* NiNb2Te2O10 (P-1): r2SCAN+U mean spins with what they induce (Ni) 2 μB
* La3Ni (P21/m): r²SCAN electrons per atom (filled shells, La 5d) 2.3, band centre from the Fermi level (filled shells, La 5d) -1.29 eV, electrons per atom (filled shells, La 4f) 0.1, band centre from the Fermi level (filled shells, La 4f) -1.14 eV, electrons per atom (filled shells, Ni 3d) 8.8, band centre from the Fermi level (filled shells, Ni 3d) -2.10 eV
* rhombohedral Ir2Sc4Mg (R-3m): r²SCAN formation energy -0.73 eV/atom
* ScBiO3 (R-3), at 2 GPa: PBEsol static dielectric constant 33.0
* tetragonal Si2Sn (P4/nmm): SCAN+rVV10 volume 23.5 Å³/atom
* Ca3Mg2Ga4 (C2/m): r²SCAN elastic constant (C11) 58.2 GPa, elastic constant (C12) 33.6 GPa, elastic constant (C13) 24.1 GPa, elastic constant (C22) 98.6 GPa, elastic constant (C23) 25.5 GPa, elastic constant (C33) 77.1 GPa
* Pb4ZrTi3O12 (I4mm): r²SCAN largest longitudinal e 4.89 C/m², largest longitudinal d 121 pC/N, largest shear d 108 pC/N, size of hydrostatic d 73.3 pC/N, largest longitudinal g 244 mV m/N, largest thickness coupling k2 50.4 %
* VBO4 (P21/c): r²SCAN volume 15.0 Å³/atom